r2SCAN meta-GGA gives BiMgPtO6 (space group P42nm) an energy above hull of 77 meV/atom, a cohesive energy of 4.18 eV/atom, a states at Fermi level of 0.20 per eV per atom, an unenhanced Sommerfeld coefficient of 4.14 mJ/(mol K²), a density of 8.22 g/cm³ and a formation energy with spin-orbit coupling of -1.176 eV/atom.
r2SCAN meta-GGA predicts that tetragonal Co₂AgZn₉ (space group P4/mmm, tetragonal) has an energy above hull of 51 meV/atom, a cohesive energy of 2.14 eV/atom, a states at Fermi level of 0.27 per eV per atom, an unenhanced Sommerfeld coefficient of 7.6 mJ/(mol K²) and a density of 8.43 g/cm³.